| compound | space group | case | functional | remark | result |
|---|---|---|---|---|---|
| InGa2CrS6 | C2/c | - | r2SCAN shifted to the HSE06 gap | - | calculated onset–gap separation (E_onset − E_gap) 0.23 eV; threshold energy for direct absorption of 10 per micrometer 2.89 eV; coefficient of direct absorption for 589 nm light 0.096 per μm; photovoltaic efficiency limit of a 0.5 μm film from direct optical transitions 15.6 % |
| Mg2Ni2Sn | Immm | - | r2SCAN | - | calculated bandgap 0.0 eV |
| PbMgNiF6 | P-31c | - | r2SCAN+U | - | electric field gradient (EFG) V_zz at nickel nuclei 0.35 ×10²¹ V/m²; EFG asymmetry parameter η at the Ni site 0.00; absolute value of eQV_zz/h at the nickel nucleus 1.37 MHz; max. NQR freq. (Ni) 0.685 MHz; electric field gradient (EFG) V_zz at fluorine nuclei -5.19 ×10²¹ V/m²; EFG asymmetry parameter η at the F site 0.82 |
| monoclinic HfO2 | P21/c | Ta on Hf's site next to interstitial N | HSE06 | Ta_Hf–N_i can rearrange into a lower defect | metastable ε(2+/+) − E_v 2.25 eV; metastable E_c − ε(2+/+) 3.43 eV; metastable ε(+/0) − E_v 2.11 eV; metastable E_c − ε(+/0) 3.58 eV; metastable ε(0/-) − E_v 4.18 eV; metastable E_c − ε(0/-) 1.51 eV |
| ScCuIn | P-62m | - | r2SCAN | - | orbital-resolved DOS at E_F for Sc 3d (eV⁻¹ per Sc atom) 0.58; orbital-resolved DOS at E_F for Cu 3d (eV⁻¹ per Cu atom) 0.056; orbital-resolved DOS at E_F for In 5s (eV⁻¹ per In atom) 0.020; orbital-resolved DOS at E_F for In 5p (eV⁻¹ per In atom) 0.19 |
| Cs2SO3 | P-3m1 | - | OFR2 | - | effective mass of electrons 1.12 m_0 |
| S_Ge or S_Si at the Si0.5Ge0.5/Ge(001) heterointerface | - | sheet concentration of 0.78×10¹⁴ atoms/cm² | r2SCAN | the alloy is an ordered stand-in | dopant segregation energy (interface minus Ge bulk) -0.17 eV; bulk-to-interface segregation energy ΔE_seg (Si0.5Ge0.5 bulk reference) 0.06 eV |
| C6H5CuN4O2S | P21/c | - | r2SCAN+rVV10 | - | bandgap pressure coefficient α_P -23.2 meV/GPa; calculated band gap volume deformation potential 0.36 eV; calculated logarithmic volume derivative of the minimum direct bandgap -0.40 eV; K 15.5 GPa |